First-principles data

TaNbRuCu (P2/m) by BEEF-vdW → conventional cell volume (Z = 1) 62.81 Å³
Cs4HF2Br (Pmmm) by PET-MAD-S 1.6 (machine-learned potential) → unit cell volume 274.5 Å³, number of formula units Z 1
CaAuAs (#186) by r²SCAN (remark: doubtful) → cell volume (6 atoms) 134.2 Å³
AlB2-type molybdenum diboride by PET-OMAD-S (machine-learned potential) → cell volume (3 atoms) 25.89 Å³, volume per atom 8.631 Å³
BeHg2ZnTe4 (#160) by HSE06 → unit cell volume (hexagonal axes, Z = 3) 729.8 Å³, volume per atom 30.41 Å³
Cs2BaCdAs2 (P-4m2) by PBEsol+D3 → unit cell volume 214.4 Å³, number of atoms in the cell 6
LiBi2Cl7 (#2) by r²SCAN+rVV10 → conventional cell volume (20 atoms) 557.8 Å³
Al6Sb4O15 (P3) by r²SCAN → volume of the conventional unit cell (Z = 1) 336.5 Å³, volume per atom 13.46 Å³
SnGe4Si7 (Cm) by PET-OMat-S (machine-learned potential) → volume of the unit cell (24 atoms) 542.1 Å³
α-quartz germanium dioxide (#152) by PBE0 → conventional cell volume (9 atoms) 126.5 Å³
lanarkite-type Pb2O(SeO4) by r²SCAN → cell volume V 531.2 Å³, number of atoms in the cell 32, volume per atom 16.60 Å³
NaBiRu2O6 (#123) by vdW-DF2 → unit cell volume 131.1 Å³, number of formula units Z 1, volume per atom 13.11 Å³